Computed values

r2SCAN predicts that AgAu₇Ga₂Sn₂ (I4/mmm) has a mean atomic volume of 21.2 A^3/atom. r2SCAN predicts that Ti₈ON₄ (P4̄m2) has a Δ_SC of 0.91 meV, a relative variation of the superconducting energy gap Δ of 51 %, a London length λ_L of 88 nm, a ξ of 34 nm, a phonon-enhanced Sommerfeld coefficient of 31 mJ/(K² mol of formula units) and a N(E_F) for both spins of 0.60 per eV per atom. r2SCAN gives a neutral vacancy on the N sublattice in Sr₈Cu₃In₄N₅ (Immm) (8l Wyckoff site, x = 0, y = 0.15, z = 0.19, nitrogen-rich) an unrelaxed formation energy E_f of 2.73 eV and a Δμ_tot of 0.0 μB. HSE06 predicts that Y on the La site in A-type lanthanum(III) oxide (remark: a level of Y_La(-1) may be missing; shallow levels aren't counted) has a lowest stable charge state q_min of -1 e. r2SCAN gives Ti₂Co₄GaGe (R3̄m) a reflectivity at 450 nm of 60 %, a reflectivity at 550 nm of 56 %, a reflectivity at 633 nm of 49 % and a reflectivity at 650 nm of 48 %. r2SCAN gives Er-211 (Er-211) (remark: 4f levels left out) a hull distance of 0.0 meV atom⁻¹, a ρ of 8.53 g/cm3 and a total mag. moment w/o 4f contribution of 0.00 μB per formula unit. HSE06 predicts that C₁₃H₁₀ClN₃OS (P1̄) has a theoretical bandgap of 3.72 eV. r2SCAN+U+rVV10 gives KPbMnCl₆ (C2/c) a theoretical bandgap of 0.72 eV. r2SCAN predicts that Pd6CuZn2 (P42/mnm) has a mean imaginary part of the interband dielectric function from 800 to 2500 nm of 53. r2SCAN predicts that the 119Sn Mössbauer spectrum of MgCoSn2V3(PO4)6 (P1) has a mean IS (vs. CaSnO₃ or SnO₂) of 3.93 mm/s. r2SCAN predicts that caesium magnesium phosphate (Pnma) has an electron density-of-states effective mass of 0.46 m₀, an effective density of states for electrons at room temperature of 7.8e+18 cm⁻³, a gap to the next-higher conduction band of 1.06 eV, an effective mass of holes of 3.0 m₀, a m*_DOS,h of 6.4 m₀ and an effective DOS N_v (T = 300 K) of 4e+20 cm⁻³. r2SCAN predicts that NbNi (R-3m) (no spin) has a ρ of 9.00 g/cm3, a cohesive energy E_c of 5.75 eV atom⁻¹ and a total DOS at the Fermi energy of 1.087 per eV per atom. r2SCAN predicts that Na₃RhH₄ (Cmcm) has a m*_h,a of 0.31 m₀, an effective mass of holes in the c direction of 23 m₀ and an effective hole mass parallel to b of 32 m₀. r2SCAN gives LaMgZnGa₂ (I4̄m2) a shear elastic modulus of 50.2 GPa, a Young modulus of 121 GPa, a Poisson's ratio ν of 0.20, a ρ of 5.81 g/cm3, a K of 67.6 GPa and an A_U of 0.19. r2SCAN+rVV10 with HSE06 band edges gives Li on Cd's site in MgCdTe2 (I-42d) (remark: further charges may be stable) a luminescence band width at room temperature for capture of an electron by the defect with charge 0 of 0.40 eV. rMS-RPBEl predicts that the (100) surface of SrCuNiP2 (I-4m2) (6.0 Å film) (remark: doubtful: it includes the strain energy of another functional's geometry) has a specific surface energy of 0.94 J/m2. r2SCAN predicts that CaRhAs₂ (Cmcm) has a ρ × λ (worst axis) of 72.8 ×10⁻¹⁶ Ω m². r2SCAN with HSE06 band edges gives Co on the Mg site in MgAl₂TiO₆ (R3) a transition level ε(2+/3+) measured down from the CBM of 4.82 eV, a transition level ε(+/2+) measured from the VBM of 1.22 eV, a transition level ε(+/2+) measured down from the CBM of 4.02 eV, a transition level ε(0/+) measured from the VBM of 2.49 eV and a transition level ε(0/+) measured down from the CBM of 2.75 eV. r2SCAN gives RuSn (Pm3̄m) an Im ε_inter at ħω = 3 eV of 16 and an Im ε_inter at ħω = 5 eV of 7.5. r2SCAN+rVV10 predicts that Ba₄AgTe₃ (Pmmm) has an ε_1 at 633 nm of 6.3 and an imaginary permittivity ε″ at 633 nm of 0.62. r2SCAN predicts that La₂NiPdN (P4/mmm) (remark: metallic, and in good metals electrons carry most of the heat) has a ratio of bulk modulus to shear modulus of 3.01, a longitudinal elastic wave velocity (v_l) of 4.41 km s⁻¹, a transverse sound velocity of 2.12 km s⁻¹, a Debye sound velocity v_D of 2.38 km s⁻¹, a T_Debye of 262 K and a κ_min of 0.66 W/(m·K). HSE06 + SOC gives n-type conduction in CuIn₅Se₄S₄ (P4̄2m) a thermopower at room temperature for a doping level of 1e+18 cm⁻³ of -267 μV K⁻¹, a thermopower at room temperature for a doping level of 1e+19 cm⁻³ of -103 μV K⁻¹ and a thermopower at room temperature for a doping level of 1e+20 cm⁻³ of -28 μV K⁻¹. r2SCAN+rVV10 gives Au2GeF8 (P-1) a magnetic moment per atom of 0.00 μB/atom. HSE06 gives BaPt₅ (P6/mmm) a formation energy of -0.57 eV atom⁻¹.